First-principles data

crystal, symmetry, case, theory, result
CrAsSe, "P213, No. 198", -, DFT (r2SCAN), heat capacity at constant volume (50 K) 15.6 J/(mol K); heat capacity at constant volume (100 K) 42.3 J/(mol K); heat capacity at constant volume (200 K) 63.6 J/(mol K); heat capacity at constant volume (298 K) 69.3 J/(mol K); heat capacity at constant volume (600 K) 73.5 J/(mol K); heat capacity at constant volume (1000 K) 74.4 J/(mol K)
Pd8Se, "I4/mmm, No. 139", -, DFT (r2SCAN), E_above_hull 75 meV atom⁻¹; cohesion energy 3.95 eV/atom; DOS at E_F 1.32 per eV per atom; γ_band 27.99 mJ/(mol K²); crystal density 11.32 g/cm^3
Cd2Fe3Si, "R-3m, No. 166", +1.6% biaxial strain parallel to (0001), PBEsol+DMFT, Sommerfeld coefficient γ 183.48 mJ/(mol K²)
Mn3SiC, I4/mcm, -, PBEsol+DMFT, Sommerfeld coefficient γ 47.550 mJ/(mol K²)
Ca3Pt3Si, C2/m, -, DFT (r2SCAN), E_above_hull 54 meV atom⁻¹; cohesion energy 4.99 eV/atom; DOS at E_F 0.38 per eV per atom; γ_band 6.23 mJ/(mol K²); crystal density 8.05 g/cm^3; energy of formation including the spin-orbit interaction -0.966 eV/atom
Ta4CoP, P4/mcc, -, DFT (r2SCAN), E_above_hull 109 meV atom⁻¹; cohesion energy 7.13 eV/atom; DOS at E_F 0.48 per eV per atom; γ_band 6.84 mJ/(mol K²); crystal density 14.58 g/cm^3; energy of formation including the spin-orbit interaction -0.489 eV/atom
MgNiRh2, "I-4m2, No. 119", -, DFT (r2SCAN), E_above_hull 105 meV atom⁻¹; cohesion energy 4.46 eV/atom; DOS at E_F 0.91 per eV per atom; γ_band 8.56 mJ/(mol K²); crystal density 8.95 g/cm^3
ScSn3, Cmcm, -, DFT (r2SCAN), E_above_hull 27 meV atom⁻¹; cohesion energy 3.78 eV/atom; DOS at E_F 0.37 per eV per atom; γ_band 3.44 mJ/(mol K²); crystal density 6.74 g/cm^3; energy of formation including the spin-orbit interaction -0.328 eV/atom
Y2MnRe3Al4C2, "Fmmm, No. 69", cell parameters taken from Y2MnFe3Al4C2, PBEsol+DMFT, Sommerfeld coefficient γ 24.26 mJ/(mol K²)
Ag7Ge, "Fm-3m, No. 225", -, DFT (r2SCAN), E_above_hull 69 meV atom⁻¹; cohesion energy 2.93 eV/atom; DOS at E_F 0.27 per eV per atom; γ_band 5.20 mJ/(mol K²); crystal density 9.92 g/cm^3
Zr4CoPt, "I422, No. 97", -, PBEsol+DMFT, Sommerfeld coefficient γ 23.322 mJ/(mol K²)
Ba3In2O6, I4/mmm, -, DFT (r2SCAN), bulk modulus of elasticity at 0 K 97 GPa; bulk modulus of elasticity at 300 K 94 GPa; constant-pressure heat capacity at 300 K 245 J/(mol K); gravimetric heat capacity (T = 300 K) 0.333 J/(g K)